DFT results

With r2SCAN+rVV10, we obtain for Sc$_{2}$BiTe (No. 160) an ω$_{p}$ of 2.24 eV, a root mean square (RMS) electron velocity on the Fermi surface of 3.24 ×10⁵ m/s, a resistivity–mean free path product (ρλ) of 33.8 ×10⁻¹⁶ Ω m², an ω$_{p}$,min of 1.57 eV, a ħω_p (max) of 2.51 eV and a ρ$_{0λ}$ along the best axis of 27.2 ×10⁻¹⁶ Ω m².

Calculations on ZnAlSbTe (No. 160) with r2SCAN+rVV10 shifted to the HSE06 gap yield a n$_{o}$(589 nm) of 3.29 and a refractive index at 589 nm for light polarized along c of 3.36.

With r2SCAN and r2SCAN+rVV10, we obtain for Hf$_{2}$Se$_{3}$S$_{3}$ (No. 6) (remark: signs depend on the cell's orientation) a r11 Pockels coefficient of 4.84 pm/V, a r51 Pockels coefficient of -0.87 pm/V, a r13 Pockels coefficient of -0.62 pm/V, a r62 Pockels coefficient of 0.27 pm/V, a r33 Pockels coefficient of -0.27 pm/V and a r31 Pockels coefficient of -0.25 pm/V.

With r²SCAN, we obtain for Ti$_{2}$Rh$_{9}$Cu (No. 123) a C$_{11}$ of 355 GPa, a C$_{12}$ of 196 GPa, a C$_{13}$ of 193 GPa, a C$_{33}$ of 362 GPa, a C$_{44}$ of 159 GPa and a C$_{66}$ of 170 GPa.

With GGA-PBEsol, we obtain for a (100) film of Zr2PdNi2 (about 10 Å thick (on the ordered crystal's own axes), with Fe for the outermost Ni) a ⟨d$_{NN}$⟩ of 2.542 Å, a thickness d from the bottommost to the topmost atom of 8.894 Å and a substituent–host NN distance in the slab of 2.482 Å.

With LDA, we obtain for WCu$_{2}$Ni (No. 139) a heat of formation of 0.31 eV per atom.

Calculations on K$_{2}$Li$_{2}$SeTe (No. 99) (-2.4% [110] uniaxial strain) with LDA yield a strain energy per atom of 2.188 meV/atom and an applied uniaxial stress (σ > 0 for tension) of -1.193 GPa.

Calculations on Rb$_{2}$LiPbCl$_{5}$ (No. 36) with r2SCAN+rVV10 yield an E$_{hull}$ of 22 meV/atom, a cohesive energy E$_{c}$ of 3.41 eV per atom, a ρ of 3.59 g/cm3 and a spin-orbit-corrected formation energy per atom of -1.937 eV per atom.